When tetragonal Zr₂TaAl₂ in P4/mbm is calculated with r2SCAN, the resistivity times mean free path along worst axis is 22.0 ×10⁻¹⁶ Ω m².

We ran r2SCAN on orthorhombic MgCuAs₂ in Fmmm and found that its resistivity times mean free path along worst axis is 43.0 ×10⁻¹⁶ Ω m².

We ran r2SCAN on CaAuInAl in Amm2 and found that its resistivity times mean free path along worst axis is 33.3 ×10⁻¹⁶ Ω m².

When La3Hf in I4/mmm is calculated with r2SCAN, the resistivity times mean free path along worst axis is 13.4 ×10⁻¹⁶ Ω m².

When monoclinic Sr₈Ca₃ in C2/m is calculated with r2SCAN, the resistivity times mean free path along worst axis is 29.8 ×10⁻¹⁶ Ω m² and the spin polarisation of current is 10 %.

We ran r2SCAN+rVV10 on Ca4BiAsN in Cmcm and found that its resistivity times mean free path along worst axis is 43.4 ×10⁻¹⁶ Ω m².

When tetragonal TaFe₂B₂ in I4/mmm is calculated with r2SCAN, the resistivity times mean free path along worst axis is 11.9 ×10⁻¹⁶ Ω m² and the spin polarisation of current is 21 %.

We ran r2SCAN on hexagonal Zr₆CoGa₂ in P6̄2m and found that its resistivity times mean free path along worst axis is 26.2 ×10⁻¹⁶ Ω m² and its spin polarisation of current is 23 %.

We ran r2SCAN on monoclinic La₃Ru₂Al₃ in C2/m and found that its resistivity times mean free path along worst axis is 37.2 ×10⁻¹⁶ Ω m².

When hexagonal CaLaNi₆Pd₂B₂ in P6/mmm is calculated with r2SCAN, the resistivity times mean free path along worst axis is 41.5 ×10⁻¹⁶ Ω m².

We ran r2SCAN on orthorhombic ScMg₆Zn₆ in Immm and found that its resistivity times mean free path along worst axis is 24.2 ×10⁻¹⁶ Ω m².

When tetragonal MnFe₄B₂P in I4/mcm is calculated with r2SCAN, the resistivity times mean free path along worst axis is 13.1 ×10⁻¹⁶ Ω m² and the spin polarisation of current is 36 %.